Computed values

Au12As [R-3] / r²SCAN / energy of formation: 0.07 eV/atom
Mg3ZnIn2 [P4/mmm] / PBEsol / energy of formation: -0.10 eV/atom